With r²SCAN, we obtain for monoclinic Y$_2$Te$_4$O$_{11}$ [C2/c, #15] an electron–LO-phonon coupling constant α$_e$ of 3.74, an e⁻ polaron binding energy of 207 meV, a hole polaron coupling constant (Froehlich alpha) of 4.28, an E$_{bind}$ of the hole polaron of 241 meV and an average LO phonon energy of 52 meV.

With r²SCAN, we obtain for Be5Te3Se2 [I-4m2] an electron–LO-phonon coupling constant α$_e$ of 0.343, an e⁻ polaron binding energy of 22 meV, a hole polaron coupling constant (Froehlich alpha) of 0.345, an E$_{bind}$ of the hole polaron of 22 meV, a polaron effective mass m$_p$* (holes) of 0.44 m_0 and an average LO phonon energy of 62 meV.

With r²SCAN, we obtain for orthorhombic LaMg$_2$NbN$_4$ [Pmn2$_1$, #31] an electron–LO-phonon coupling constant α$_e$ of 1.29, an e⁻ polaron binding energy of 89 meV, a polaron mass for electrons of 0.90 m_0, a hole polaron coupling constant (Froehlich alpha) of 2.45, an E$_{bind}$ of the hole polaron of 170 meV and a polaron effective mass m$_p$* (holes) of 3.8 m_0.

With r²SCAN, we obtain for double perovskite Sr$_2$CaTeO$_6$ an electron–LO-phonon coupling constant α$_e$ of 2.48, an e⁻ polaron binding energy of 147 meV, a polaron mass for electrons of 0.87 m_0 and an average LO phonon energy of 57 meV.